Computed values

full matrix elements in PBEsol, on HSE06's bands run on tetragonal cadmium tin selenide (Cd2SnSe4) [#82] finished: μ_h from full matrix elements = 67 cm²/Vs
full matrix elements in PBEsol, on HSE06's bands run on gallium nitride (GaN) finished: μ_h from full matrix elements = 61 cm²/Vs